At the DFT-PBEsol level, Ti in Fm-3m shows a volume of the unit cell of 66.52 Å³, a number of atoms in the cell of 4 and a volume per atom of 16.63 Å³.
At the DFT-PBEsol level, Pb₂CaP₂ in P3̄m1, trigonal shows a cell volume V (5 atoms) of 133.4 Å³ and a volume per atom of 26.69 Å³.
According to DFT-PBEsol, HfCu₂SeS₂ in P2₁/m, monoclinic has a unit cell volume (Z = 2) of 235.6 Å³.
At the DFT-PBEsol level, Bi₂NbTa in Pmm2, orthorhombic shows a conventional cell volume of 178.9 Å³ and a number of atoms in the cell of 8.
At the HISS level, TiTaSiC₃ in P3m1, trigonal shows a volume of the unit cell of 74.21 Å³ and a number of atoms in the cell of 6.
At the DFT-PBEsol level, AlIn₂NP₂ in I4̄m2, tetragonal shows a conventional cell volume of 241.4 Å³ and a number of atoms in the cell of 12.
According to vdW-DF3-opt1, In₂Ru in P4/mmm, tetragonal has a unit-cell volume (Z = 1) of 62.53 Å³.
According to SevenNet-l3i5 (machine-learned potential), Al₂GaN₃ in P31m, trigonal has a unit cell volume (Z = 2) of 131.8 Å³.
At the DFT-r2SCAN level, Ni4ZnIn in Amm2 shows a cell volume of 148.0 Å³ and a number of formula units Z of 2.
According to DFT-r2SCAN, Au₃Na₂KSbP in R3m, rhombohedral has a volume of the unit cell (hexagonal axes) of 599.9 Å³, a number of atoms in the cell of 24 and a volume per atom of 24.99 Å³.
According to DFT-r2SCAN, Zn₁₅Ti in P6̄m2, hexagonal has a volume of the unit cell of 230.1 Å³ and a number of atoms in the cell of 16.
At the r2SCAN+U+rVV10 level, CuAgTl₂Br₅ in Cmc2₁, orthorhombic shows a volume of the conventional unit cell of 993.2 Å³ and a number of formula units Z of 4.
At the HSEsol level, ScYSb in P4/nmm, tetragonal shows a cell volume (6 atoms) of 148.6 Å³ and a volume per atom of 24.77 Å³.
At the DFT-HSE06 level, RbMg₄P₂Bi in R3̄m, rhombohedral shows a volume of the conventional unit cell (hexagonal axes) of 648.4 Å³ and a number of formula units Z of 3.
At the rigid-ion Morse (force field) level, high-temperature clinoenstatite (magnesium metasilicate) shows a unit cell volume of 441.6 Å³ and a number of formula units Z of 8.
According to revPBE+D3, NdB4 in P4/mbm has a cell volume (20 atoms) of 209.4 Å³ and a volume per atom of 10.47 Å³.